| Crystal | Space group | System | Functional | Remark | Result |
|---|---|---|---|---|---|
| Ag₅PdSe₅ | C2/m | - | DFT-r2SCAN | - | worst-axis resistivity scaling figure of merit ρ_0 × λ 35.2 ×10⁻¹⁶ Ω m² |
| F₄O₂Pb₂Ti | Aea2 | (010) face | DFT-r2SCAN | - | surface energy per unit area 0.36 J/m^2 |
| I₂IrO | Immm | - | optB88-vdW | - | frequency of the lowest Γ-point optical mode (negative values denote imaginary frequencies) 45.06 cm^-1 |
| BrCaCl₂Na | P2₁/m | - | r²SCAN+rVV10 shifted to the HSE06 gap | - | long-wavelength refractive index 1.66; ion-clamped dielectric constant 2.74; refractive index at a wavelength of 589 nm 1.68; Δn (long-wavelength limit) 0.002; optical anisotropy Δn (589 nm) 0.003; Abbe number 39 |
| ZnInAlSe4 | I-4 | - | r²SCAN+rVV10 and r²SCAN | - | conduction-band Fröhlich electron–phonon coupling constant 0.469; binding energy of the electron polaron 14 meV; polaronic electron mass 0.20 m_0; hole Fröhlich coupling constant 0.949; E_b (hole polaron) 29 meV |
| Al₄Cu₃PdZr₄ | P2/m | - | SevenNet-l3i5 (machine-learned potential) | - | K_0 122 GPa |
| GaLa₂MgN | P4/mmm | - | DFT-PBEsol | - | density of states within about 0.2 eV of the Fermi energy 0.423 states/eV per atom; modulus of rigidity (Hill average) 46.58 GPa; Young's modulus (Voigt–Reuss–Hill average) 115.8 GPa; C11 161.6 GPa; C12 25.36 GPa; C13 50.03 GPa |
| K₂PmS₄Y | P2/m | - | r²SCAN+rVV10 shifted to the HSE06 gap | 4f levels left out | lowest photon energy with direct absorption coefficient α_dir ≥ 1 μm⁻¹ 3.71 eV; calculated E_onset − E_g 0.53 eV; lowest photon energy with direct absorption coefficient α_dir ≥ 10 μm⁻¹ 3.87 eV; α_dir(589 nm) 0.00 per μm; ideal PCE at 0.5 μm absorber thickness (direct transitions only) 0.7 % |